First-principles data

Compound & Symmetry & Functional & Remark & ΔH_f [eV atom⁻¹] & observed \\
\hline
Sc2AlGe2 & P4/mbm, No. 127 & r²SCAN & - & -0.7 & - \\
CrC4 & P4/mnc, No. 128 & optB88-vdW & doubtful: it includes the strain energy of another functional's geometry & 0.8 & - \\
CaFe2PN & Cmcm, No. 63 & r²SCAN & - & -0.8 & - \\
CaPd3Sn2 & P6/mmm, No. 191 & r²SCAN & - & -0.6 & - \\
Mg4HgO5 & I4/m, No. 87 & LAK & - & -2.3 & - \\
Hf2Pd2Au & Cmcm, No. 63 & r²SCAN & - & -0.7 & - \\
NdSbTe & P4/nmm & r2SCAN+rVV10 & - & -1.4 & - \\
Cs3CuSiTe3Se & Cm, No. 8 & r²SCAN & - & -0.9 & - \\
MnAg4Au3 & C2/m, No. 12 & r²SCAN & - & -0.1 & - \\
CsZnScS3 & Cmcm, No. 63 & r2SCAN+rVV10 & - & -1.7 & - \\
C18H10Cl2Bi2 & P21/c & LDA & doubtful: it includes the strain energy of another functional's geometry & 0.2 & - \\
C17H13N3O6 & P-1, No. 2 & r2SCAN+rVV10 & - & -0.1 & - \\
ScGaHfO5 & P2_1/m, No. 11 & r²SCAN & - & -3.3 & - \\
YNiAl5 & P4/mmm & r²SCAN & - & -0.5 & - \\
CH3NH3SnI3 & Pm, No. 6 & r2SCAN+rVV10 & - & -0.4 & - \\
vacancy-ordered double perovskite Cs2PtI6 & - & r2SCAN+rVV10 & - & -1.0 & - \\
beta1-Ni3Si & - & BLYP & - & -0.3 & formation enthalpy = -149 kJ/mol, or -0.386 eV/atom (298 K) \\
Cs2Pt(CO3)2 & C2/m, No. 12 & r²SCAN & - & -1.5 & - \\
LaGeTaO6 & P-31c & r²SCAN & - & -2.9 & - \\
W2Ni3Ir4 & C2/m, No. 12 & r²SCAN & - & -0.2 & - \\
Sc2S3 & P-3m1, No. 164 & r2SCAN+rVV10 & - & -2.2 & Sc2S3 (Fddd): formation enthalpy = -1171.5 kJ/mol, or -2.4284 eV/atom (298 K) \\
CuSiP2 & I-42d, No. 122 & RPA@r2SCAN & - & -0.1 & - \\
YSc2In2N5 & Imm2, No. 44 & rev-vdW-DF2 & doubtful: it includes the strain energy of another functional's geometry & -1.1 & - \\
CuAlCOCl4 & P-1, No. 2 & r2SCAN+rVV10 & doubtful: it includes the strain energy of another functional's geometry & -1.3 & - \\